DFT results

1. Cr₃NbS₈ (R-3m, rhombohedral): DFT (r2SCAN) cell volume (hexagonal axes, Z = 3) 679.0 Å³, volume per atom 18.86 Å³
2. HfRh2Zn (Fm-3m): DFT-PBEsol cell volume (16 atoms) 238.0 Å³, volume per atom 14.87 Å³